DFT results

When CaMg15Si8 (F-43m) (temperature: 300, doping: 20) is calculated with scattering in proportion to the density of states in r²SCAN, the Seebeck coefficient α with DOS-proportional scattering at an n-type carrier density of 10²⁰ cm⁻³ and 300 K is -60 μV K⁻¹ and the Seebeck coefficient at 300 K and a hole concentration of 10²⁰ cm⁻³ (scattering rate proportional to the DOS) is 172 μV K⁻¹.